Calculated properties

Compound, Symmetry, Method, Remark, Alloy formation enthalpy from the P-3m1 parent compounds LiRhS2 and CuRhS2 [meV atom⁻¹]
Li2CuRh3S6, R-3, SCAN, doubtful: it includes the strain energy of another functional's geometry, 1.984